{"compound": "Sc4Ga2O", "space_group": "I4/mmm", "system": "(001) surface", "method": "DFT-r2SCAN", "remark": "on (001), next to Sc", "H2 dissociation barrier relative to the adsorbed molecule at the r2SCAN level [eV]": 0.47, "DFT-r2SCAN reaction barrier for H2 dissociation starting from the free molecule and clean surface [eV]": 0.225, "TS energy for H2 bond scission calculated with the r2SCAN meta-GGA [eV]": 0.22}